With r²SCAN, we obtain for Si3Sb4 [P63/m] a unit cell volume (14 atoms) of 453.0 Å³.